DFT results

Cu3Mn(SeO3)4 in P-1
functional: r2SCAN+U
hole mass (at 19° from c): 2.1 m_e
hole mass (at 23° from the normal to the bc plane): 7.1 m_e
hole mass (at 13° from b): 16 m_e

Tl2VIBr5 in Imm2
functional: r2SCAN+U+rVV10
hole mass (along c): 0.76 m_e
hole mass (along a): 0.88 m_e
hole mass (along b): 0.97 m_e

C18H16B2F8N4 in P-1
functional: r2SCAN+rVV10
hole mass (at 15° from the normal to the bc plane): 0.79 m_e
hole mass (at 19° from c): 2.6 m_e
hole mass (at 14° from the normal to the ac plane): 7.9 m_e

sabinaite (Na4Zr2TiO4(CO3)4)
functional: r²SCAN
hole mass (normal to the bc plane): 5.1 m_e
hole mass (along b): 11 m_e
hole mass (along c): 14 m_e

PbInSeI in R3m
functional: r2SCAN+rVV10
hole mass (in the ab plane): 0.21 m_e
hole mass (along c): 0.22 m_e

RbTlCdF4 in I4mm
functional: r²SCAN
hole mass (in the ab plane): 1.5 m_e

Ac2CdZrO6 in P2_1/c
functional: r²SCAN
hole mass (at 2° from a): 1.1 m_e
hole mass (along b): 1.2 m_e
hole mass (at 2° from the normal to the ab plane): 3.2 m_e

NpNBr in R-3m
functional: r2SCAN+rVV10
hole mass (in the ab plane): 1.3 m_e

CuMoO3F2 in P2_1/m
functional: r²SCAN
hole mass (along a): 4.0 m_e
hole mass (along b): 47 m_e

Fr2NaGaP2 in Ibam
functional: r2SCAN+rVV10
hole mass (along a): 0.94 m_e
hole mass (along c): 1.2 m_e
hole mass (along b): 5.8 m_e

RbAuSeS2 in C2/c
functional: r2SCAN+rVV10
hole mass (at 18° from [101]): 0.63 m_e
hole mass (along b): 2.6 m_e
hole mass (at 10° from [10−1]): 3.6 m_e

VO(PO4) in C2/m
functional: r2SCAN+rVV10
hole mass (along b): 1.7 m_e
hole mass (at 4° from c): 1.8 m_e
hole mass (at 4° from the normal to the bc plane): 8.8 m_e

Sr2SnO4 in Pbam
functional: r²SCAN
hole mass (along a): 2.4 m_e
hole mass (along c): 6.7 m_e
hole mass (along b): 17 m_e

Rb2Pu(BO3)2 in R-3m
functional: r²SCAN
hole mass (in the ab plane): 1.5 m_e

Co(H2PO4)2·2H2O in P2_1/c
functional: r2SCAN+U+rVV10
hole mass (at 14° from [10−1]): 14 m_e
hole mass (along b): 18 m_e
hole mass (at 18° from [101]): 38 m_e

Cs2Pd3Se4 in Fmmm
functional: r2SCAN+rVV10
hole mass (along b): 1.1 m_e
hole mass (along a): 2.7 m_e
hole mass (along c): 3.3 m_e

KTeF5 in Pbcm
functional: r²SCAN
hole mass (along c): 3.9 m_e
hole mass (along a): 4.2 m_e
hole mass (along b): 4.6 m_e

HfSeS in P2_1/m
functional: r2SCAN+rVV10
hole mass (along c): 0.40 m_e
hole mass (along b): 0.65 m_e
hole mass (along a): 1.2 m_e

Ag6V2O5(AsO4)2 in C2/c
functional: r²SCAN
hole mass (along a): 8.7 m_e
hole mass (along b): 14 m_e
hole mass (normal to the ab plane): 36 m_e

K2GeVF6 in P-1
functional: r2SCAN+U
hole mass (along [1−11]): 14 m_e
hole mass (at 2° from [11−1]): 14 m_e

monoclinic brownmillerite Ca2Co2O5 in P2/c
functional: r2SCAN+U
hole mass (along b): 0.36 m_e
hole mass (along c): 0.47 m_e

Tl3La2NdTe6 in C2/m
functional: r2SCAN+rVV10
hole mass (normal to the ab plane): 0.24 m_e
hole mass (along a): 0.30 m_e
hole mass (along b): 0.30 m_e

C10H14N2O5 in P1
functional: r2SCAN+rVV10
hole mass (along a): 2.7 m_e
hole mass (at 8° from [01−1]): 45 m_e

Sr3Ga2N4 in C2/c
functional: r²SCAN
hole mass (at 2° from the normal to the ab plane): 0.40 m_e
hole mass (at 2° from a): 2.7 m_e
hole mass (along b): 3.4 m_e